Crystal; Space group; Functional; Remark; Result
NaBaTaNbO₅N; P4mm; r2SCAN+rVV10; -; net magnetic moment 0.00 μB/formula unit
CsK4CuSb2; R-3m; r2SCAN+rVV10; -; net magnetic moment per f.u. 0.00 Bohr magnetons
AlHfTe; P4/nmm; r2SCAN+D4; -; net magnetic moment 0.00 μB/formula unit
MnFe₂Pd₂Ni₇; Pmm2; rMS-RPBEl; another spin order may be lower; total magnetic moment 15.37 μB/formula unit
CaReN₃; Cc; DFT-r2SCAN; -; magnetic moment 0.00 μB per formula unit
Fe₂PtNi; Cmmm; DFT-PBE; another spin order may be lower; magnetic moment 6.36 μB per formula unit
Ce₂BrCl₅; Pm; r2SCAN+U; -; magnetic moment per formula unit 2.0 μB
dolomite-type SrSn(BO₃)₂; -; DFT-r2SCAN; -; net moment 0.00 μB/formula unit
ScSn; Fm3̄m; DFT-r2SCAN; -; net magnetic moment per f.u. 0.00 Bohr magnetons
TiSn₄Ge₃O₁₂; R3̄; DFT-r2SCAN; -; magnetic moment per formula unit 0.00 μB
KLiO₂; Cmme; r2SCAN+rVV10; -; net moment 0.00 μB/formula unit
Ni₁₂GaTe₂₀Cl₃; C2/m; r2SCAN+rVV10; -; net moment per formula unit 0.00 μB
AgAsSe₂; R3̄m; r2SCAN+rVV10; -; magnetic moment per formula unit 0.00 μB
Fe₂Ni₃Ag₃; P4mm; DFT-PBE; another spin order may be lower; magnetic moment 8.13 μB/formula unit
BaMn₃O₄; Cmmm; OFR2; another spin order may be lower; total magnetic moment 11.08 μB/formula unit
CaRu; P4/mmm; r2SCAN+rVV10; -; net magnetic moment per f.u. 0.00 Bohr magnetons